Calculated properties

crystal  symmetry  method  result
Ca-Ir-Zn compound CaIrZn₁₁  C2/m, no. 12  r²SCAN  avg. Bader charge (Ca) 1.38 e; avg. Bader charge (Ir) -1.28 e; avg. Bader charge (Zn) -0.01 e
Sc-Pt compound ScPt₂  I4₁/amd, no. 141  r²SCAN  avg. Bader charge (Sc) 1.68 e; avg. Bader charge (Pt) -0.84 e
Ba₃Al₂As₄ (barium aluminum arsenide)  C2/c, no. 15  r2SCAN+rVV10  avg. Bader charge (Ba) 1.35 e; avg. Bader charge (Al) 1.96 e; avg. Bader charge (As) -1.99 e
Fr₂PaAt₆  Fm3̄m, no. 225  r2SCAN+rVV10  avg. Bader charge (Fr) 0.83 e; avg. Bader charge (Pa) 1.96 e; avg. Bader charge (At) -0.60 e
MnNbS₅ (manganese niobium sulfide)  P2₁/m, no. 11  r2SCAN+rVV10  avg. Bader charge (Mn) 1.33 e; avg. Bader charge (Nb) 1.86 e; avg. Bader charge (S) -0.64 e
FeSc₂TiO₆ (iron scandium titanium oxide)  P1, no. 1  r2SCAN+U  avg. Bader charge (Fe) 1.47 e; avg. Bader charge (Sc) 2.10 e; avg. Bader charge (Ti) 2.36 e; avg. Bader charge (O) -1.34 e
Sr₂AuTe (strontium gold telluride)  Cmcm, no. 63  r2SCAN+rVV10  avg. Bader charge (Sr) 1.42 e; avg. Bader charge (Au) -1.35 e; avg. Bader charge (Te) -1.49 e
Ca-Au-In compound Ca₄Au₅In  P4/mmm, no. 123  r²SCAN  avg. Bader charge (Ca) 1.40 e; avg. Bader charge (Au) -1.23 e; avg. Bader charge (In) 0.57 e